First-principles data

According to HSE06+D3, PbCl4 in I-42m (at 6 GPa) has a lowest zone-center optical phonon frequency (negative if imaginary) of 70.27 cm-1.
According to DFT (r2SCAN), orthorhombic K3GdGe3O8(OH)2 in Pnma, no. 62 has an average atomic basin volume of potassium from Bader analysis of 20.8 Å³, an average atomic basin volume of gadolinium from Bader analysis of 14.8 Å³, an average atomic basin volume of germanium from Bader analysis of 8.1 Å³, an average atomic basin volume of oxygen from Bader analysis of 18.0 Å³ and an average atomic basin volume of hydrogen from Bader analysis of 1.5 Å³.
According to SevenNet-l3i5 (machine-learned potential), cubic Mn2CoGa in F-43m, no. 216 ((111) plane strained biaxially by +1.6%) has a strain energy E_s of 2.898 meV/atom and a mean biaxial stress (tension positive) of 2.499 GPa.
At the DFT-PBEsol level, InGaZnO4 in R3m shows a cell volume per atom of 12 Å³/atom.
According to DFT (r2SCAN), monoclinic Ba4Mg3In2 in C2/m, no. 12 has a total magnetic moment per atom of 0.1 μB/atom.
At the PET-MAD-S 1.6 (machine-learned potential) level, tetragonal Ca2AuIn in P4/mmm, no. 123 shows a cell volume per atom of 26 Å³/atom.
According to DFT (r2SCAN), rhombohedral CaPdF6 in R-3, no. 148 has an electron Fröhlich coupling constant of 7.66 and a mean longitudinal optical phonon energy of 50 meV.
At the DFT (r2SCAN) level, orthorhombic RaSiTeSe2 in Pnma, no. 62 shows a theoretical E_gap of 1.9 eV.
At the DFT (r2SCAN) level, ScTiAg4Al2 in P4/mmm shows a ratio of absorption cross-section to particle volume for a small sphere suspended in water at wavelengths of 400 to 700 nm of 13 μm²/μm³ and a ratio of absorption cross-section to particle volume for a small sphere suspended in water at wavelengths of 700 to 1350 nm of 6.9 μm²/μm³.
At the DFT (r2SCAN) level, Nd3CoGe2 in Pnma shows a modulus of rigidity (G) of 37 GPa and a Young's modulus E of 94 GPa.
At the r2SCAN+rVV10 level, triclinic CsK2O in P-1, no. 2 (remark: metallic, and in good metals electrons carry most of the heat) shows a ratio of bulk modulus to shear modulus of 2.68, a compressional wave velocity of 2.01 km s⁻¹, a transverse wave speed c_T of 1.00 km s⁻¹, a v_m of 1.13 km s⁻¹, a Debye temperature θ_D of 96 K and a κ_L,min of 0.18 W/m-K.
According to r2SCAN+U, monoclinic Cu2Co3Mn3O16 in Cm, no. 8 has an E_f of -1.0 eV per atom.
According to DFT (r2SCAN), Ba3Ag4Al2 in C2/m has a 5p orbital population per Ba atom (occupied states) of 6.0, a centre of gravity of the occupied Ba 5p states with respect to the Fermi energy of -14.13 eV, a 4d orbital population per Ag atom (occupied states) of 9.8, a centre of gravity of the occupied Ag 4d states with respect to the Fermi energy of -5.08 eV, a 3p orbital population per Al atom (occupied states) of 2.8 and a centre of gravity of the occupied Al 3p states with respect to the Fermi energy of -1.83 eV.
According to DFT (r2SCAN), Ca2Pd4AuGa3 in P-4m2 has a ρλ product along the least favorable axis of 16.1 ×10⁻¹⁶ Ω m².
At the OFR2 level, Bi6Cu3S10I in Pnma shows an E_f of -0.4 eV per atom.
At the DFT (r2SCAN) level, hexagonal yttrium fluoroselenide in P-6m2, no. 187 shows a VB1–VB2 splitting of 0.00 eV.